Calculations on positive charge carriers (holes) in sulvanite-type copper niobium sulfide with r2SCAN + SOC yield a (PF/τ)_max (300 K) of 14 ×10¹⁰ W/(m K² s), a (PF/τ)_max (600 K) of 37 ×10¹⁰ W/(m K² s) and a (PF/τ)_max (900 K) of 52 ×10¹⁰ W/(m K² s).
Calculations on positive charge carriers (holes) in Rb2PaF7 in C2/c with HSE06 + SOC (remark: The holes are so heavy that they may hop rather than move in bands, which the calculation assumes) yield a (PF/τ)_max (300 K) of 3.2 ×10¹⁰ W/(m K² s), a (PF/τ)_max (600 K) of 2.8 ×10¹⁰ W/(m K² s) and a (PF/τ)_max (900 K) of 2.6 ×10¹⁰ W/(m K² s).
With HSE06 + SOC, we obtain for electrons in SrLa2S2F4 in I4/mmm a (PF/τ)_max (300 K) of 4.6 ×10¹⁰ W/(m K² s), a (PF/τ)_max (600 K) of 11 ×10¹⁰ W/(m K² s) and a (PF/τ)_max (900 K) of 17 ×10¹⁰ W/(m K² s).
With HSE06 + SOC, we obtain for holes in CsKNa2Li12Si4O16 in I4/m a (PF/τ)_max (300 K) of 7.5 ×10¹⁰ W/(m K² s), a (PF/τ)_max (600 K) of 9.8 ×10¹⁰ W/(m K² s) and a (PF/τ)_max (900 K) of 10 ×10¹⁰ W/(m K² s).
Calculations on conduction electrons in KSe3 in C2 with HSE06 + SOC yield a (PF/τ)_max (300 K) of 12 ×10¹⁰ W/(m K² s), a (PF/τ)_max (600 K) of 27 ×10¹⁰ W/(m K² s) and a (PF/τ)_max (900 K) of 36 ×10¹⁰ W/(m K² s).
Calculations on positive charge carriers (holes) in ZnIn3AsTe4 in P1 with HSE06 + SOC yield a (PF/τ)_max (300 K) of 5.6 ×10¹⁰ W/(m K² s), a (PF/τ)_max (600 K) of 16 ×10¹⁰ W/(m K² s) and a (PF/τ)_max (900 K) of 29 ×10¹⁰ W/(m K² s).
With HSE06 + SOC, we obtain for conduction electrons in CsAuSe3 in C2/c a (PF/τ)_max (300 K) of 6.4 ×10¹⁰ W/(m K² s), a (PF/τ)_max (600 K) of 19 ×10¹⁰ W/(m K² s) and a (PF/τ)_max (900 K) of 31 ×10¹⁰ W/(m K² s).
Calculations on positive charge carriers (holes) in lithium oxybromide antiperovskite with r2SCAN + SOC yield a (PF/τ)_max (300 K) of 31 ×10¹⁰ W/(m K² s), a (PF/τ)_max (600 K) of 75 ×10¹⁰ W/(m K² s) and a (PF/τ)_max (900 K) of 100 ×10¹⁰ W/(m K² s).
With HSE06 + SOC, we obtain for conduction electrons in calcium gallate (CaGa2O4) in Pna2_1 a (PF/τ)_max (300 K) of 2.5 ×10¹⁰ W/(m K² s), a (PF/τ)_max (600 K) of 7.0 ×10¹⁰ W/(m K² s) and a (PF/τ)_max (900 K) of 13 ×10¹⁰ W/(m K² s).
Calculations on conduction electrons in half-Heusler TaRuSb with HSE06 + SOC yield a (PF/τ)_max (300 K, abs(S) ≥ 100 μV/K) of 7.2 ×10¹⁰ W/(m K² s) and a (PF/τ)_max (600 K, abs(S) ≥ 100 μV/K) of 23 ×10¹⁰ W/(m K² s).
Calculations on positive charge carriers (holes) in HoAuGe in P6_3mc with HSE06 yield a (PF/τ)_max (300 K) of 1.1 ×10¹⁰ W/(m K² s), a (PF/τ)_max (600 K) of 4.9 ×10¹⁰ W/(m K² s) and a (PF/τ)_max (900 K) of 11 ×10¹⁰ W/(m K² s).
With r2SCAN + SOC, we obtain for electrons in K2AuBi in Cmcm (remark: The undoped crystal's own electrons and holes change the coefficient by 10 μV/K or more up to 10¹⁸ per cm³ at 900 K, and the second set's often at heavier doping and lower temperature too. Those values hang on the gap, and on giving electrons and holes the same relaxation time. r2SCAN usually makes a gap too narrow. HSE06 gives these bands a gap of 1.28 eV) a (PF/τ)_max (300 K, abs(S) ≥ 100 μV/K) of 4.0 ×10¹⁰ W/(m K² s) and a (PF/τ)_max (600 K, abs(S) ≥ 100 μV/K) of 24 ×10¹⁰ W/(m K² s).
Calculations on holes in CuHg2AlTe4 in Pmn21 with HSE06 + SOC yield a (PF/τ)_max (600 K) of 13 ×10¹⁰ W/(m K² s) and a (PF/τ)_max (900 K) of 23 ×10¹⁰ W/(m K² s).
With HSE06 + SOC, we obtain for conduction electrons in Bi3ScO7 in C222_1 a (PF/τ)_max (300 K) of 14 ×10¹⁰ W/(m K² s), a (PF/τ)_max (600 K) of 26 ×10¹⁰ W/(m K² s) and a (PF/τ)_max (900 K) of 25 ×10¹⁰ W/(m K² s).
With r2SCAN + SOC, we obtain for holes in Ag2In2SiS6 in Cc a (PF/τ)_max (300 K) of 5.9 ×10¹⁰ W/(m K² s), a (PF/τ)_max (600 K) of 14 ×10¹⁰ W/(m K² s) and a (PF/τ)_max (900 K) of 20 ×10¹⁰ W/(m K² s).
Calculations on positive charge carriers (holes) in In(NH3)(NH2)F2 in P2_1/c with r2SCAN + SOC yield a (PF/τ)_max (300 K) of 11 ×10¹⁰ W/(m K² s), a (PF/τ)_max (600 K) of 15 ×10¹⁰ W/(m K² s) and a (PF/τ)_max (900 K) of 15 ×10¹⁰ W/(m K² s).
Calculations on conduction electrons in NaYGeO4 in Pnma with HSE06 + SOC yield a (PF/τ)_max (300 K) of 2.8 ×10¹⁰ W/(m K² s), a (PF/τ)_max (600 K) of 7.8 ×10¹⁰ W/(m K² s) and a (PF/τ)_max (900 K) of 14 ×10¹⁰ W/(m K² s).
Calculations on positive charge carriers (holes) in AgGaSiO4 in I-4 with HSE06 + SOC yield a (PF/τ)_max (300 K) of 22 ×10¹⁰ W/(m K² s), a (PF/τ)_max (600 K) of 26 ×10¹⁰ W/(m K² s) and a (PF/τ)_max (900 K) of 23 ×10¹⁰ W/(m K² s).
Calculations on conduction electrons in MgSnAsP in Cc with r2SCAN + SOC yield a (PF/τ)_max (300 K) of 18 ×10¹⁰ W/(m K² s), a (PF/τ)_max (600 K) of 55 ×10¹⁰ W/(m K² s) and a (PF/τ)_max (900 K) of 85 ×10¹⁰ W/(m K² s).
With HSE06 + SOC, we obtain for conduction electrons in hydroxylborite (Mg3(BO3)(OH)3) a (PF/τ)_max (300 K) of 3.4 ×10¹⁰ W/(m K² s), a (PF/τ)_max (600 K) of 8.2 ×10¹⁰ W/(m K² s) and a (PF/τ)_max (900 K) of 12 ×10¹⁰ W/(m K² s).
With HSE06 + SOC, we obtain for conduction electrons in Ag2Ga2Te3S in C2 a (PF/τ)_max (600 K, abs(S) ≥ 100 μV/K) of 3.7 ×10¹⁰ W/(m K² s) and a (PF/τ)_max (900 K, abs(S) ≥ 100 μV/K) of 7.9 ×10¹⁰ W/(m K² s).
With r2SCAN + SOC, we obtain for conduction electrons in Ba2LaSbO6 in C2/m a (PF/τ)_max (300 K) of 9.0 ×10¹⁰ W/(m K² s), a (PF/τ)_max (600 K) of 26 ×10¹⁰ W/(m K² s) and a (PF/τ)_max (900 K) of 40 ×10¹⁰ W/(m K² s).
With r2SCAN + SOC, we obtain for positive charge carriers (holes) in Cu2HgSnS4 in Pmn2_1 (remark: The undoped crystal's own electrons and holes change the coefficient by 10 μV/K or more up to 10¹⁹ per cm³ at 300 K, up to 10²⁰ at 600 K and up to 10²⁰ at 900 K, and the second set's often at heavier doping and lower temperature too. Those values, of which some even have their sign reversed, hang on the gap, and on giving electrons and holes the same relaxation time. r2SCAN usually makes a gap too narrow. HSE06 gives these bands a gap of 0.74 eV) a (PF/τ)_max (300 K, abs(S) ≥ 100 μV/K) of 9.6 ×10¹⁰ W/(m K² s).
Calculations on conduction electrons in strontium diselenite (SrSe2O5) in P-1 with HSE06 + SOC yield a (PF/τ)_max (300 K) of 6.4 ×10¹⁰ W/(m K² s), a (PF/τ)_max (600 K) of 8.0 ×10¹⁰ W/(m K² s) and a (PF/τ)_max (900 K) of 8.4 ×10¹⁰ W/(m K² s).